Calculated properties

1. calcite-type scandium orthoborate: DFT (r2SCAN) unit cell volume (hexagonal axes) 300.6 Å³, number of atoms in the cell 30
2. Cd4Hg2Se4TeS (Cm): r2SCANh+SOC unit cell volume (24 atoms) 699.5 Å³
3. SnMo3SiN5 (P-1): r2SCAN+rVV10 unit cell volume (60 atoms) 778.8 Å³, volume per atom 12.98 Å³
4. AgCuS (Cmcm): MACE-MPA-0+D3(BJ) (machine-learned potential) unit cell volume (Z = 4) 215.3 Å³
5. orthorhombic Mn4TiV3 (Pmmm): DFT (r2SCAN) unit cell volume (Z = 1) 105.8 Å³
6. tetragonal P4W5 (I4/m): DFT (r2SCAN) unit cell volume (18 atoms) 282.3 Å³
7. cubic Co3KO12Ru4 (Im-3): DFT (r2SCAN) unit cell volume 408.8 Å³, number of formula units Z 2
8. VCoP (P-62m): DFT (r2SCAN) unit cell volume 102.1 Å³, number of atoms in the cell 9, volume per atom 11.35 Å³
9. Cu3Fe5O12 (Im-3): r2SCAN+U unit cell volume (Z = 2) 391.6 Å³, volume per atom 9.790 Å³
10. monoclinic C4Ta3W (C2/c): PET-MAD-S 1.6 (machine-learned potential) unit cell volume (32 atoms) 348.5 Å³, volume per atom 10.89 Å³
11. ScNb7 (Im-3m): DFT (r2SCAN) unit cell volume 295.7 Å³, number of formula units Z 2
12. orthorhombic GeSiTi (Fdd2): DFT-PBEsol unit cell volume (Z = 8) 350.9 Å³
13. triclinic Au3O3Y (P1): DFT (r2SCAN) unit cell volume 1038 Å³, number of atoms in the cell 70, volume per atom 14.83 Å³
14. hexagonal CFMgO3Rb (P-6c2): hybrid DFT (HSE06) unit cell volume 196.8 Å³, number of atoms in the cell 14
15. trigonal ordered Cs0.5Na2.5Bi (P3m1): PET-MAD-S 1.6 (machine-learned potential) unit cell volume 296.1 Å³, number of atoms in the cell 8
16. Li3Nb4O8 (P2/m): DFT (r2SCAN) unit cell volume 154.8 Å³, number of atoms in the cell 15
17. AlB5N5As (Cm): GFN1-xTB (tight binding) unit cell volume 281.8 Å³, number of formula units Z 2
18. YNi2Al2 (I4/mmm): PET-OMat-S (machine-learned potential) unit cell volume 328.6 Å³, number of atoms in the cell 20
19. Na2Al2Po3Te (Fmm2): hybrid DFT (HSE06) unit cell volume (32 atoms) 987.9 Å³
20. β-copper tetraiodomercurate: r2SCAN+rVV10 unit cell volume (Z = 2) 449.1 Å³, volume per atom 32.08 Å³
21. trigonal CMo2N2Ta (P3m1): DFT (r2SCAN) unit cell volume 62.90 Å³, number of atoms in the cell 6
22. PtIr2Cu3 (P-6m2): r2SCAN+SOC unit cell volume 80.06 Å³, number of atoms in the cell 6, volume per atom 13.34 Å³
23. monoclinic FeMnZr (Cm): DFT-PBE unit cell volume 343.7 Å³, number of formula units Z 8
24. cubic Hf3O8Sn (P-43m): CHGNet 0.3.0 (machine-learned potential) unit cell volume 135.2 Å³, number of formula units Z 1